Computed values

Within DFT-PBEsol, Al₃MnY₃Ge₂ in P-62m (remark: not the ground state) is found to have a volume of the unit cell (Z = 1) of 171.5 Å³.
Within r²SCAN+rVV10, AlY₂Te in Cmcm is found to have a volume of the unit cell (16 atoms) of 432.2 Å³ and a volume per atom of 27.01 Å³.
Within rev-vdW-DF2, SnCaI₄ in Pmm2 is found to have a volume of the unit cell (6 atoms) of 247.2 Å³.
OsMgBa₂O₆ in Fm-3m was studied in DFT (r2SCAN), where its volume of the unit cell equals 526.8 Å³ and its number of atoms in the cell equals 40.
WSSe in P-6m2 was studied in DFT (LDA), where its volume of the unit cell (6 atoms) equals 109.4 Å³.
Within r²SCAN+rVV10, C₅H₅ClNO₄Re in P2₁/c is found to have a volume of the unit cell of 807.8 Å³, a number of formula units Z of 4 and a volume per atom of 11.88 Å³.
Within DFT (r2SCAN), WCrO₄ in Cmmm is found to have a volume of the unit cell of 125.8 Å³ and a number of formula units Z of 2.
Ga₆PAs₅ in C2 was studied in hybrid DFT (HSE06), where its volume of the unit cell (Z = 2) equals 539.7 Å³ and its volume per atom equals 22.49 Å³.
Within DFT-PBEsol, TaNbTiN3 in P-62c is found to have a volume of the unit cell of 130.2 Å³, a number of atoms in the cell of 12 and a volume per atom of 10.85 Å³.
SnHgS₃ in P2₁/m was studied in HSE06+D3, where its volume of the unit cell (10 atoms) equals 227.2 Å³ and its volume per atom equals 22.72 Å³.
Within PBEsol+U, LiYO₂ in P6₃/mmc is found to have a volume of the unit cell (8 atoms) of 120.0 Å³.
Tl₄Rh₃ in R-3m was studied in mBEEF, where its volume of the unit cell (hexagonal axes) equals 409.9 Å³ and its number of atoms in the cell equals 21.